DFT results

DFT (PBEsol) predicts that the (10$\bar{1}$0) Mg$_{2}$PdGa$_{3}$ surface (space group P6$_{3}$/mmc, hexagonal) (9.0 Å thick film) has a specific surface energy of 0.8 J/m2.
r2SCAN+rVV10 predicts that the (010) KTcO$_{4}$ surface (space group Pbcn, orthorhombic) has a specific surface energy of 0.2 J/m2.
r2SCAN+rVV10 gives the (100) RhHg$_{4}$ surface (space group Im$\bar{3}$m, cubic) a specific surface energy of 1.1 J/m2.
r2SCAN meta-GGA predicts that the (20$\bar{1}$) LiHf$_{3}$Si$_{3}$ surface (space group C2/m, monoclinic) has a specific surface energy of 1.4 J/m2.
r2SCAN meta-GGA gives the (10$\bar{1}$1) CuReN$_{2}$ surface (space group P6$_{3}$/mmc, hexagonal) (remark: may be polar) a specific surface energy of 2.6 J/m2.
r2SCAN meta-GGA gives the (010) surface of TaW3N6 (space group Pmn21) a specific surface energy of 1.4 J/m2.
r2SCAN meta-GGA gives the (10-10) surface of Hf2SnN MAX phase (space group P63/mmc) (remark: perhaps lowered by a distortion) a specific surface energy of 1.3 J/m2.
r2SCAN+rVV10 gives the (110) Rb$_{2}$CdPb surface (space group Cmcm, orthorhombic) a specific surface energy of 0.3 J/m2.